First-principles data

According to PBEsol, iridarsenite (IrAs₂) has a compression modulus of 171 GPa. At the r2SCAN+rVV10 level, monoclinic Al3 Gd4 O16 Ta2 Tl1 in No. 9 shows a V/N of 12 Å3/atom. According to r²SCAN, tetragonal Ag2 Be1 Si1 Te4 in No. 82 has a compression modulus of 50 GPa. At the PBEsol+DMFT level, corundum-type V₂O₃ (under uniaxial strain of +2.4% in the [0001] direction, other dimensions fixed) shows a maximum PM-phase persistent d-shell moment of 1.658 μB, a highest instantaneous on-site magnetic moment of the d electrons of 2.073 μB and a quasiparticle mass enhancement factor m*/mb of 5.075. According to r²SCAN, tetragonal Au5 Ge1 In1 in No. 123 has an Au 5d projected DOS at the Fermi level (states/eV per Au atom) of 0.10, an In 5s projected DOS at the Fermi level (states/eV per In atom) of 0.18, an In 5p projected DOS at the Fermi level (states/eV per In atom) of 0.43, a Ge 4s projected DOS at the Fermi level (states/eV per Ge atom) of 0.13 and a Ge 4p projected DOS at the Fermi level (states/eV per Ge atom) of 0.37. At the r2SCAN and r2SCAN+rVV10 level, tetragonal Br4 O1 W1 in No. 79 (remark: signs depend on the cell's orientation) shows a linear EO (Pockels) coefficient r33 of 18.3 pm/V, a linear EO (Pockels) coefficient r13 of 3.09 pm/V, a linear EO (Pockels) coefficient r51 of 2.55 pm/V and a linear EO (Pockels) coefficient r41 of 0.51 pm/V. According to r2SCAN+rVV10, hexagonal Cr1 S4 V1 in No. 187 (T/K = 300) has a median phonon MFP for thermal transport of 100 nm, a median phonon group velocity (heat-carrying modes) of 3.7 km s⁻¹ and a median phonon scattering time for heat-carrying modes of 19 ps. According to r²SCAN, the LaIr₂/BP(110) interface has an interface energy of 0.80 J/m². At the r²SCAN level, orthorhombic Al1 In1 Mg1 Zr1 in No. 47 shows a calculated band gap of 0.0 eV. At the PET-OMAD-S (machine-learned potential) level, B1 MgS shows a Debye temperature (elastic) of 568.8 K. At the r²SCAN level, NaLi2AsO4 in Pmn21 (at 300 K) shows a κ_lat (a axis) of 8.0 W/(m K), a κL along b of 4.3 W/(m K) and a c-axis lattice thermal conductivity of 5.2 W/(m K). According to HSE06, orthorhombic Au1 Ba1 In1 S3 in No. 63 has a calculated minimum vertical gap between the valence and conduction bands of 1.89 eV and a calculated Eg^SOC of 1.61 eV. According to r²SCAN, YInGa2S6 in C2/c has an E(VB) − E(VB−1) of 0.15 eV. At the r²SCAN level, Y2Cu2Ag in Cmmm shows an unscreened Drude ħω_p of 4.48 eV, a minimum unscreened plasma energy over polarizations of 3.91 eV, a lowest plasmon energy of 11.81 eV, a localized surface plasmon resonance quality factor −ε1/ε2 at 633 nm of 0.92, a percentage of solar radiation absorbed by an opaque slab of 35 % and a luminous transmittance T_lum for a 10 nm thin film of 46 %. At the r2SCAN + spin-orbit coupling level, tetragonal Co1 Ni6 Rh1 in No. 123 shows a Co orbital magnetic moment (spin quantization axis along c) of 0.077 μB and a Co orbital magnetic moment (spin quantization axis along a) of 0.079 μB. At the HSE06 level, rhombohedral Cr1 F6 Li2 Na1 in No. 146 shows a calculated minimum vertical gap between the valence and conduction bands of 6.02 eV.